Crystal  Symmetry  Theory  Result
GeSi₇  Pm, #6  PET-OMat-S (machine-learned potential)  unit cell volume 166.1 Å³; number of formula units Z 1
AlCdAgTe₃  Cm, #8  r2SCAN  unit cell volume 387.1 Å³; number of atoms in the cell 12
BaHo2S4  Pnma  r2SCAN+rVV10  unit cell volume (Z = 4) 702.2 Å³
Sc₂S₅  Immm, #71  r2SCAN+rVV10  unit cell volume (Z = 2) 337.4 Å³
MgCaC₂N₄  P2/m, #10  r2SCAN  unit cell volume 100.5 Å³; number of formula units Z 1
CO₂  P4₂/mnm, #136  PBEsol+D3(BJ)-ATM  unit cell volume (Z = 2) 90.15 Å³
ordered Ga₀.₅Al₀.₅  R3̄m, #166  PBE  unit cell volume (hexagonal axes, 6 atoms) 104.5 Å³; volume per atom 17.41 Å³
Ru₂SmSi₂  P4/nmm, #129  r2SCAN  unit cell volume 169.0 Å³; number of atoms in the cell 10; volume per atom 16.90 Å³